Computed values

SnSiP3 (space group Pnma) | r²SCAN | number of 5s electrons per tin atom in filled states 1.6 | tin 5s band centre (filled states only, Fermi level at zero) -6.92 eV | number of 5p electrons per tin atom in filled states 2.1 | number of 3p electrons per silicon atom in filled states 2.4 | number of 3p electrons per phosphorus atom in filled states 3.6 | phosphorus 3p band centre (filled states only, Fermi level at zero) -4.26 eV
Al2BiP (space group I-42d), absolute temperature 300 K | r²SCAN+rVV10 | cubic anharmonic force as a percentage of the harmonic force at classical thermal displacements 17 | Γ_4ph as a percentage of Γ_total for heat-carrying phonons 10 | Wigner coherence term as a percentage of total κ_L 0.00
SrY2F8 (space group C2/m) | HLE16 | ε_∞ (isotropic average) 2.206 | directionally averaged long-wavelength refractive index 1.485
C21H18O7 (space group P1) | HSE | calculated smallest direct band-gap energy E_g,dir 2.52 eV | calculated band gap including spin-orbit coupling 2.50 eV